Simulation summary

r2SCAN gives LiSi (lithium monosilicide) (I4_1/a, no. 88) an interband absorption onset energy of 0.64 eV, a percentage of solar radiation absorbed by an opaque slab of 51 %, a light transmittance τ_v of a 10 nm layer of 17 %, an energy width ΔE of the hyperbolic window of 0.00 eV and a ⟨ε_2^inter⟩ (800–2500 nm) of 7.0.
r2SCAN gives CaB6 (Pm-3m) an interband absorption onset energy of 2.49 eV, a percentage of solar radiation absorbed by an opaque slab of 72 %, a light transmittance τ_v of a 10 nm layer of 71 % and a ⟨ε_2^inter⟩ (800–2500 nm) of 0.01.
r2SCAN gives DyCu4In (F-43m, no. 216) an interband absorption onset energy of 0.64 eV, a plasmonic figure of merit −ε′/ε″ at 633 nm of 0.51, a percentage of solar radiation absorbed by an opaque slab of 33 %, a light transmittance τ_v of a 10 nm layer of 14 % and a ⟨ε_2^inter⟩ (800–2500 nm) of 38.
r²SCAN+rVV10 gives SrSn2P2 (P-3m1, no. 164) an interband absorption onset energy of 1.23 eV, a percentage of solar radiation absorbed by an opaque slab of 61 %, a light transmittance τ_v of a 10 nm layer of 39 %, an energy width ΔE of the hyperbolic window of 0.00 eV and a ⟨ε_2^inter⟩ (800–2500 nm) of 0.99.